According to PBEsol, Ru3Co2Ni2 [R-3m] has a volume of the unit cell (hexagonal axes, 21 atoms) of 247.2 Å³.

At the PBEsol level, Zr2TiC3 [P-3m1] shows a unit-cell volume (6 atoms) of 70.80 Å³.